ZnMn5Cl12 (C2/m) by r²SCAN+U+rVV10 -> Weiss temperature θ_W 2.5 K
Ba3Gd4O9 (R32) by r²SCAN -> Weiss temperature θ_W -8.0 K
PbFe3(PO4)(SO4)(OH)6 (R3m) by r²SCAN+U -> Weiss temperature θ_W -392 K
MnS2O6F2 (P-3) by r²SCAN+U+rVV10 -> Weiss temperature θ_W -3.3 K
MgCr2Ir3 (P4/mmm) by r²SCAN -> Weiss temperature θ_W -860 K
Ag5Cu3HP4O16 (C2/c) by r²SCAN+U -> Weiss temperature θ_W -15 K
Ba2CaAlGe2 (Ibam) by r²SCAN -> Weiss temperature θ_W 132 K
Ra2CeReO6 (Fm-3m) by r²SCAN -> Weiss temperature θ_W -161 K